Calculated properties

Crystal	Symmetry	Functional	Result
Ba7CaSr4	#12	r2SCAN	states at the Fermi level per eV per atom of its element (Ba 5d) 0.91; states at the Fermi level per eV per atom of its element (Sr 4d) 0.59; states at the Fermi level per eV per atom of its element (Ca 3d) 0.34
ordered chalcopyrite P2SnZn	-	r²SCAN0	elastic constant C33 122 GPa; elastic constant C44 59.7 GPa; elastic constant C66 58.9 GPa